Computed values

compound & symmetry & case & functional & remark & result \\
\hline
amorphous Mg50Si50 oxide & - & - & r2SCAN+rVV10 & a learned potential made the glass & Cahill-Pohl minimum thermal conductivity at 300 K 1.2 W/m·K; Cahill minimum lattice thermal conductivity κ_min at high temperature 1.4 W/m·K; longitudinal sound velocity 6.47 km s⁻¹; S-wave velocity 3.59 km s⁻¹ \\
InTa(PO4)2(SO4) & #9 & Mg_In & HSE06 & further charges may be stable & (0/1−) level relative to the valence band maximum 1.09 eV; (0/1−) level's depth below the conduction band minimum 3.96 eV \\
K2LiMoCl6 & #166 & - & r2SCAN+U+rVV10 & - & ab-plane effective electron mass 1.9 mₑ; electron effective mass along [001] 5.1 mₑ \\
InRuO3 & Pnma & on the lattice of YRuO3 & r2SCAN & - & avg. NN distance rNN 2.072 Å; mean distance between the indium site and the 8 closest atoms 2.411 Å \\
vanadium(III) oxychloride (VOCl) & #59 & - & SCAN & in its own antiferromagnetic order & total magnetic moment per atom 0.0 μB per atom \\
Am3Si4 & #71 & - & r2SCAN & - & CIELAB lightness L* 72; a* 1; color parameter b* 2; C* value in CIELAB color space 2 \\
ZrIrBi & F-43m & - & LDA & - & lowest optical-branch frequency at the BZ center (negative for an imaginary mode) 152.9 cm^-1 \\
La2Ag2GeSi & #187 & - & r2SCAN & - & nearest-neighbour Ag–Ge distance 2.60 Å; nearest-neighbour Ag–Si distance 2.60 Å; nearest-neighbour La–Ag distance 3.30 Å \\